Simulation summary

formula; symmetry; functional; lowest plasma frequency ωp along any direction [eV]; largest principal value of the plasma frequency tensor [eV]; root mean square Fermi velocity [10⁵ m/s]; ρλ product [10⁻¹⁶ Ω m²]; resistivity–mean free path product along the most favorable axis [10⁻¹⁶ Ω m²]; resistivity–mean free path product along the least favorable axis [10⁻¹⁶ Ω m²]
BaCu2Al; R-3m; r²SCAN; 2.35; 6.08; 6.98; 14.4; 10.7; 46.4